Computed values

According to r²SCAN, triclinic Ga2Zn4Mg [No. 2] has a hyperbolic spectral bandwidth Δ(ħω) of 0.00 eV and an average interband contribution to Im(ε) in the 800–2500 nm range of 69.